Simulation summary

Q: What does PET-OMat-S (machine-learned potential) give for L12 CrNi₃?
A: The unit cell volume (Z = 1) is 44.41 Å³.

Task: estimate the DFT (PBE) result for HoNiSn₃Sb in Cmmm, no. 65.
Answer: cell volume (Z = 4) 568.8 Å³ and volume per atom 23.70 Å³

Task: estimate the MACE-MPA-0 (machine-learned potential) result for LiNbO3 in P4/mbm.
Answer: volume of the conventional unit cell 118.3 Å³, number of atoms in the cell 10 and volume per atom 11.83 Å³

Task: estimate the optB88-vdW result for Rb₃LaF₆ in C2/m, no. 12.
Answer: cell volume (20 atoms) 457.6 Å³

Task: estimate the r2SCAN meta-GGA result for CaPtBe in P6₃/mmc, no. 194.
Answer: unit-cell volume 112.5 Å³, number of formula units Z 2 and volume per atom 18.75 Å³

Task: estimate the r2SCAN meta-GGA result for Ca₂PdGa₃ in Cm, no. 8.
Answer: volume of the conventional unit cell (12 atoms) 248.0 Å³

Q: What does HSE06 hybrid DFT give for kyanite-type Al₂GeO₅ in P1̄, no. 2?
A: The unit-cell volume is 309.4 Å³ and the number of atoms in the cell is 32.

Q: What does PBE+D3(BJ) give for Cd2Hg2Cl3I5 in Pmm2?
A: The conventional cell volume (12 atoms) is 423.6 Å³.

Q: What does CHGNet 0.3.0 (machine-learned potential) give for Cd₃Hg₂Zn₂Te₇ in R3m, no. 160?
A: The unit cell volume (hexagonal axes, 42 atoms) is 1447 Å³.

Task: estimate the r²SCAN+rVV10 result for BiSnTe in P3̄m1, no. 164.
Answer: cell volume V (Z = 2) 205.3 Å³

Q: What does r²SCAN+rVV10 give for Sr₂SnGe in Amm2, no. 38?
A: The unit cell volume is 251.2 Å³ and the number of formula units Z is 2.

Q: What does r2SCAN meta-GGA give for Ba3As2O6 in P-1?
A: The volume of the unit cell is 623.4 Å³ and the number of atoms in the cell is 33.

Q: What does r2SCAN meta-GGA give for In2Ge2Ga2Te5Se in Amm2?
A: The volume of the unit cell is 660.1 Å³ and the number of formula units Z is 2.

Task: estimate the PET-OMat-S (machine-learned potential) result for YRh₂B₂C in I4/mmm, no. 139.
Answer: unit cell volume 148.6 Å³ and number of atoms in the cell 12

Q: What does DFT-LDA give for strontium monogermanide in P2₁/m, no. 11?
A: The unit cell volume is 108.4 Å³, the number of atoms in the cell is 4 and the volume per atom is 27.10 Å³.

Q: What does DFT (PBE) give for D03 Fe3Ga in Fm-3m?
A: The unit cell volume is 190.8 Å³ and the number of atoms in the cell is 16.

Q: What does DFT (PBEsol) give for Cd₂ZnSe₃ in P3m1, no. 156?
A: The volume of the unit cell is 314.9 Å³ and the number of atoms in the cell is 12.

Q: What does DFT (PBEsol) give for Nb₂WMo in Fm3̄m, no. 225?
A: The cell volume V is 262.1 Å³ and the number of atoms in the cell is 16.

Q: What does MACE-MPA-0 (machine-learned potential) give for Zr2CuAuIn in Cmmm?
A: The unit cell volume (Z = 4) is 392.4 Å³.

Q: What does r2SCAN meta-GGA give for KIn2CP in P4mm?
A: The unit cell volume (Z = 1) is 127.9 Å³.

Task: estimate the r²SCAN+rVV10 result for GaSnO2 in P21/c.
Answer: cell volume (64 atoms) 938.9 Å³ and volume per atom 14.67 Å³

Q: What does HSE06 hybrid DFT give for Ta₄Nb₅ in P3̄m1, no. 164?
A: The conventional cell volume (Z = 1) is 161.4 Å³ and the volume per atom is 17.93 Å³.

Task: estimate the DFT-LDA result for YFe₂SiGe in I4mm, no. 107.
Answer: unit cell volume (Z = 2) 146.0 Å³

Task: estimate the DFT (PBEsol) result for HfNi₄Au in F4̄3m, no. 216.
Answer: unit cell volume (24 atoms) 303.8 Å³